Calculated properties

the learned potential PET-MAD, at its own relaxed structure and not DFT's gives NaCuZn (space group Imma) a MLIP-relaxed volume of 16.25 Å³/atom, a ML-potential formation energy E_form of -0.003 eV/atom and an energy above competing phases from a machine-learned potential of 79 meV atom⁻¹.